BaAgAuSnSe4 [C2, #5] was studied in DFT-HSE06, where its ion-clamped dielectric constant equals 6.84, its refractive index n equals 2.62, its birefringence equals 0.331, its normal-incidence reflectivity from ε∞ equals 0.200 and its electronic polarizability volume equals 35.8 Å³ per formula unit.